Within LDA, AlBAs₂ in C2/m is found to have a unit cell volume of 281.0 Å³, a number of formula units Z of 4 and a volume per atom of 17.56 Å³. Ti₆VO₁₂ in P1 was studied in r2SCAN+U, where its conventional cell volume (Z = 1) equals 194.0 Å³ and its volume per atom equals 10.21 Å³.